Simulation summary

| crystal | functional | remark | vibrational entropy at 300 K [k_B per atom] | ZPVE [meV/atom] |
|---|---|---|---|---|
| non-crystalline Ge31Te33S36 (at.%) | r2SCAN+rVV10 | a learned potential made the glass | 4.59 | 32.0 |
| non-crystalline Ge8P7Se54S31 (at.%) | r2SCAN+rVV10 | a learned potential made the glass | 4.58 | 34.1 |
| non-crystalline Hf0.65Sc0.35O0.73N0.73 | r2SCAN+rVV10 | a learned potential made the glass | 2.38 | 68.1 |
| amorphous Ge5Se63Te32 | r2SCAN+rVV10 | a learned potential made the glass | 5.58 | 21.8 |
| non-crystalline Al2O3–MgO–SrO (66.7 mol% Al2O3, 23.3 mol% MgO, 10 mol% SrO) | r2SCAN+rVV10 | a learned potential made the glass | 1.72 | 87.0 |
| non-crystalline Si0.63Al0.28B0.09O0.96N0.57 | r2SCAN+rVV10 | a learned potential made the glass | 1.46 | 106 |
| non-crystalline ZnO–Al2O3 (84.4 mol% ZnO, 15.6 mol% Al2O3) | r2SCAN+rVV10 | a learned potential made the glass | 2.51 | 67.8 |
| non-crystalline SiO2–P2O5–B2O3 (66.7 mol% SiO2, 17.3 mol% P2O5, 16 mol% B2O3) | r2SCAN+rVV10 | a learned potential made the glass; the cells have voids | 1.68 | 111 |
| non-crystalline Al2O3–Y2O3–SiO2 (47 mol% Al2O3, 27 mol% Y2O3, 26.1 mol% SiO2) | r2SCAN+rVV10 | a learned potential made the glass | 1.91 | 84.1 |
| non-crystalline B60H8N27Si5 (2.475 g/cm3) | r2SCAN+rVV10 | a learned potential made the glass | 0.850 | 143 |
| non-crystalline Al2O3–MgO (55 mol% Al2O3, 45 mol% MgO) | r2SCAN+rVV10 | a learned potential made the glass | 1.66 | 86.9 |
| non-crystalline ZrO2–BaO (60 mol% ZrO2, 40 mol% BaO) | r2SCAN+rVV10 | a learned potential made the glass | 2.87 | 58.0 |
| non-crystalline Si63N27C10 (2.537 g/cm3) | r2SCAN+rVV10 | a learned potential made the glass | 1.71 | 88.2 |
| amorphous Hf89Si6Ta5 oxide | r2SCAN+rVV10 | a learned potential made the glass | 2.42 | 69.8 |
| amorphous Si95Y5 oxynitride with 70% N | r2SCAN+rVV10 | a learned potential made the glass | 1.34 | 108 |
| non-crystalline C67H33 (2.518 g/cm3) | r2SCAN+rVV10 | a learned potential made the glass; the glass is under strong stress | 0.417 | 226 |
| amorphous Fe84Sn16 | r²SCAN | a learned potential made the glass; some cells are partly ordered | 3.88 | 33.2 |
| amorphous As39Sb24Se37 | r2SCAN+rVV10 | a learned potential made the glass | 5.11 | 24.3 |
| a-Fe73Mo5B22 (at.%) | r²SCAN | a learned potential made the glass | 2.92 | 50.7 |
| a-Ti51Hf26Nb18Al5 (at.%) | r²SCAN | a learned potential made the glass; some cells are partly ordered | 4.31 | 29.6 |
| non-crystalline Ta2O5–SiO2 (90.5 mol% Ta2O5, 9.5 mol% SiO2) | r2SCAN+rVV10 | a learned potential made the glass | 2.44 | 73.0 |
| non-crystalline Ge10Sb28Se52S10 (at.%) | r2SCAN+rVV10 | a learned potential made the glass | 5.05 | 25.9 |
| amorphous Zr58Hf15Sc14Ta13 oxide | r2SCAN+rVV10 | a learned potential made the glass | 2.29 | 68.7 |
| non-crystalline SiO2-GeO2 (molar ratio 87:13) | r2SCAN+rVV10 | a learned potential made the glass; the cells have voids | 1.77 | 102 |